First-principles data

[PBEsol] ordered Sr0.5Ca0.5F2 in P4/mmm: unit cell volume = 87.74 Å³, number of atoms in the cell = 6
[r2SCAN] Zr5NCl3 in P-3m1: cell volume V (18 atoms) = 373.9 Å³, volume per atom = 20.77 Å³
[r²SCAN+SOC] TiIrGa5 intermetallic in P4/mmm: volume of the conventional unit cell (Z = 1) = 113.0 Å³, volume per atom = 16.14 Å³
[r2SCAN] Heusler Co2MnGa in Fm-3m: unit-cell volume (16 atoms) = 183.2 Å³, volume per atom = 11.45 Å³
[HSE06] K10Zn4Ge4Se3S14 in Imm2: unit cell volume = 3913 Å³, number of atoms in the cell = 140
[PBEsol] ZnTe (zinc telluride) in F-43m: cell volume = 223.2 Å³, number of formula units Z = 4
[PET-OMAD-S (machine-learned potential)] Ca2Sb (calcium antimonide) in I4/mmm: unit cell volume (12 atoms) = 365.2 Å³, volume per atom = 30.44 Å³
[r2SCAN] L21 YAu2In: unit cell volume (16 atoms) = 335.9 Å³, volume per atom = 20.99 Å³
[r2SCAN] ordered Hf0.5Ti0.5Pt3 in P4/mmm: unit cell volume = 124.6 Å³, number of atoms in the cell = 8
[HSE06] Cs4Ba2Cl4IBr3 in Amm2: volume of the conventional unit cell = 1342 Å³, number of formula units Z = 2
[PBEsol] Pt8Al2Te (platinum aluminum telluride) in P4/mmm: conventional cell volume (11 atoms) = 174.8 Å³
[rVV10] Sb2STe2 in Pm: unit cell volume = 314.6 Å³, number of atoms in the cell = 10